[r2SCAN] TcLiAs (P4/nmm, #129): average volume per atom = 16.5 A^3/atom